Calculated properties

We ran r2SCAN with HSE06 band edges on a substitutional C impurity at the O site in Li2ScIO6 in R3 (site multiplicity 9, Wyckoff letter b, coordinates 0.01, 0.38, 0.45) (remark: further charges may be stable) and found that its emission width at 300 K (hole capture at charge +1) is 0.82 eV.

We ran r2SCAN on FeNiRh in I4mm and found that its mean Bader charge (Fe) is 0.60 e, its mean Bader charge (Ni) is -0.10 e and its mean Bader charge (Rh) is -0.50 e.

When PdSb2 in Pnnm (+2.4% uniaxial strain along [010]) is calculated with PBEsol, the lowest optical phonon at the zone centre (negative if imaginary) is 68.44 cm⁻¹.

We ran r2SCAN+rVV10 with HSE06 band edges on P-4m2 AlInP2(100) [zincblende (110)] on Pa-3 RuSe2(100) and found that its valence offset (film less substrate) is 0.180 eV and its conduction offset (film less substrate) is 1.14 eV.

When La2Pd3GaSi4 in P-4m2 is calculated with r2SCAN, the interband ε2 (3 eV) is 13 and the interband ε2 (5 eV) is 8.2.

We ran r2SCAN on Y4Ni4Ga in C2/m and found that its field gradient Vzz (Ga) is 5.51 ×10²¹ V/m², its field gradient's asymmetry (Ga) is 0.73, its quadrupole coupling size (Ga) is 22.8 MHz and its highest NQR line (Ga) is 12.4 MHz.

We ran PBEsol on SiO2 in C2221 (+4.5% uniaxial strain along [001], other dimensions held) and found that its lowest optical phonon at the zone centre (negative if imaginary) is 29.29 cm⁻¹, its mean electronic relative permittivity is 2.181 and its long-wavelength refractive index (mean over directions) is 1.477. In the lab, unstrained SiO2 (amorphous, fused quartz) shows a refractive index of 1.46 (visible). In the lab, unstrained SiO2 (α-quartz, P3121) shows an electronic permittivity of 2.4.

When VNiP in Pnma is calculated with r2SCAN, the density is 6.67 g/cm³, the energy above competing phases is -38 meV/atom and the states at Fermi level is 0.50 per eV per atom.

When K4ZnSb2 in R-3m ((10-10)-plane biaxial strain: +2%) is calculated with vdW-DF-cx, the volume is 43 Å³/atom.

When ordered Rb0.8Li0.2I in R-3m is calculated with PBEsol, the mean electron mass is 0.31 m_e.

We ran r2SCAN on Ca3(SO4)3·2H2O in C2 and found that its volume is 11 Å³/atom.

When BaNiGe in Pnma is calculated with r2SCAN, the permittivity at 633 nm (ε1) is 0.96 and the permittivity at 633 nm (ε2) is 9.7.

We ran r2SCAN on Sr2PdH4 in Pnma and found that its rms displacement along one axis at 0 K (Sr) is 0.044 Å, its rms displacement along one axis at 0 K (Pd) is 0.042 Å and its rms displacement along one axis at 0 K (H) is 0.166 Å.

We ran r2SCAN+rVV10 on Pm-3m NiAl(110) on I-42d ZnSnSb2(110) and found that its shortest distance across is 2.47 Å and its interface dipole is 0.45 eV.

We ran r2SCAN+rVV10 on Rh2Si2Se in P21 and found that its density is 6.51 g/cm³, its energy above competing phases is 60 meV/atom, its cohesive energy is 5.49 eV/atom and its states at Fermi level is 0.23 per eV per atom.

We ran r2SCAN on Mg2Hf2Ir3 in R-3m and found that its plasma frequency is 4.13 eV, its rms Fermi velocity is 4.86 ×10⁵ m/s, its resistivity times mean free path is 15.0 ×10⁻¹⁶ Ω m², its lowest plasma frequency is 3.26 eV, its highest plasma frequency is 4.51 eV and its resistivity times mean free path along best axis is 13.0 ×10⁻¹⁶ Ω m².

When GdTi2O5 in Pbam is calculated with r2SCAN+U, the rms displacement along one axis at 298 K (Gd) is 0.070 Å, the rms displacement along one axis at 298 K (Ti) is 0.064 Å and the rms displacement along one axis at 298 K (O) is 0.084 Å.

When SiAsSe in Pnna is calculated with r2SCAN+rVV10, the energy above hull is 0.0 meV/atom, the cohesive energy is 3.84 eV/atom and the density is 4.10 g/cm³.

We ran r2SCAN+rVV10 on Cs3TeSe in P-6 and found that its energy above hull is 0.0 meV/atom, its cohesive energy is 2.74 eV/atom, its density is 4.29 g/cm³ and its formation energy with spin-orbit coupling is -1.234 eV/atom.

We ran AM05 on Cs2KRbAg2P2 in Pm and found that its mean electron mass is 0.39 m_e.

When ordered In0.25Ga0.75P0.5As0.5 in P3m1 (under 2 GPa) is calculated with PET-OMAD-S (machine-learned potential), the lowest optical phonon at the zone centre (negative if imaginary) is 41.82 cm⁻¹.

We ran r2SCAN on PdCo2Sn4 in C2/m ((100)-plane biaxial strain: +1.6%) and found that its lattice constant a is 12.42 Å, its lattice constant b is 4.180 Å, its lattice constant c is 5.244 Å, its density is 8.797 g/cm³, its mean distance to the nearest neighbour is 2.647 Å and its shortest distance from Sn to its first shell of neighbours is 2.635 Å.

We ran r2SCAN+U on CuPdO2 in I4_122 and found that its largest atomic moment is 0.65 μB, its magnetisation is 0.00 T and its lead of parallel spins over the best other order is -22 meV per magnetic atom.

When KScBr4 in C2/c is calculated with r2SCAN+rVV10, the volume is 32 Å³/atom.